We ran r²SCAN on Ag4SrBa3 [Pmm2, orthorhombic] and found that its reflectance (450 nm) is 46 %, its reflectance (550 nm) is 51 %, its reflectance (633 nm) is 55 % and its reflectance (650 nm) is 56 %.
When ZnCoMn2N [P4/mmm, tetragonal] is calculated with r²SCAN, the reflectance (450 nm) is 40 %, the reflectance (550 nm) is 45 %, the reflectance (633 nm) is 50 % and the reflectance (650 nm) is 51 %.
We ran r²SCAN on La4Ga2Sn5 [P2/m] and found that its reflectance (450 nm) is 49 %, its reflectance (550 nm) is 51 %, its reflectance (633 nm) is 52 % and its reflectance (650 nm) is 52 %.
When Bi2Ag9Ca [R-3m, rhombohedral] is calculated with r²SCAN, the reflectance (450 nm) is 52 %, the reflectance (550 nm) is 69 %, the reflectance (633 nm) is 74 % and the reflectance (650 nm) is 75 %.
When SnPr3 [Pm-3m, cubic] is calculated with r²SCAN, the reflectance (450 nm) is 52 %, the reflectance (550 nm) is 59 %, the reflectance (633 nm) is 64 % and the reflectance (650 nm) is 64 %.
We ran r²SCAN on TbCu4Al8 [I4/mmm] and found that its reflectance (450 nm) is 66 %, its reflectance (550 nm) is 64 %, its reflectance (633 nm) is 63 % and its reflectance (650 nm) is 63 %.
When RuRh3Zn2 [P4/mmm] is calculated with r²SCAN, the reflectance (450 nm) is 68 %, the reflectance (550 nm) is 69 %, the reflectance (633 nm) is 70 % and the reflectance (650 nm) is 70 %.
We ran r²SCAN on Rh3La2Si [R-3m, rhombohedral] and found that its reflectance (450 nm) is 50 %, its reflectance (550 nm) is 52 %, its reflectance (633 nm) is 54 % and its reflectance (650 nm) is 54 %.
When Rh5Zr6Mg [Immm, orthorhombic] is calculated with r²SCAN, the reflectance (450 nm) is 41 %, the reflectance (550 nm) is 50 %, the reflectance (633 nm) is 54 % and the reflectance (650 nm) is 55 %.
When Sn4Ag2Ca3 [C2/m, monoclinic] is calculated with r²SCAN, the reflectance (450 nm) is 54 %, the reflectance (550 nm) is 47 %, the reflectance (633 nm) is 44 % and the reflectance (650 nm) is 43 %.
When Zn2Rh3Nb [Cmmm, orthorhombic] is calculated with r²SCAN, the reflectance (450 nm) is 54 %, the reflectance (550 nm) is 51 %, the reflectance (633 nm) is 48 % and the reflectance (650 nm) is 48 %.
We ran r²SCAN on Al12Cu5Ca2 [R-3m, rhombohedral] and found that its reflectance (450 nm) is 72 %, its reflectance (550 nm) is 73 %, its reflectance (633 nm) is 72 % and its reflectance (650 nm) is 72 %.